First-principles data

formula, symmetry, theory, remark, result
a-Si0.88Ca0.12O0.734N0.764, -, r2SCAN+rVV10, a learned potential made the glass; this method failed its lab check; its conductivities tend to be low, vibrational thermal conductivity at 600 K in the Allen–Feldman model 1.29 W m-1 K-1
CoRhGe, No. 129, r2SCAN meta-GGA, -, enthalpy of formation -0.27 eV/atom
VRh4Ir, No. 65, r2SCAN meta-GGA, -, modulus of rigidity 168 GPa; elastic modulus (E) 422 GPa; Poisson's ratio 0.26; ρ_calc 13.3 g/cm^3; B 289 GPa; universal anisotropic index 0.37
C22H10N8PtS8, No. 2, r2SCAN+rVV10, -, energy above the convex hull 327 meV/atom; E_coh per atom 5.17 eV/atom; ρ_calc 2.15 g/cm^3; ΔEf with SOC 0.181 eV/atom